DFT results

According to r2SCAN+SOC, bismuthinite (Bi2S3) (Pnma, orthorhombic) (remark: The undoped crystal's own electrons and holes change the coefficient by 10 μV/K or more up to 10¹⁸ per cm³ at 900 K, and the second set's often at heavier doping and lower temperature too. Those values hang on the gap, and on giving electrons and holes the same relaxation time. r2SCAN usually makes a gap too narrow) has an intrinsic conductivity per unit relaxation time (σ/τ) at T = 600 K of 0.00012 ×10¹⁸ per Ω m s and an intrinsic conductivity per unit relaxation time (σ/τ) at T = 900 K of 0.0083 ×10¹⁸ per Ω m s.

According to HSE06, Cu_i–C_Si in Si (remark: the host may rearrange around C_Si–Cu_i(-1)) has an association energy (E_F at the CBM, isolated defects minus complex) of 0.23 eV.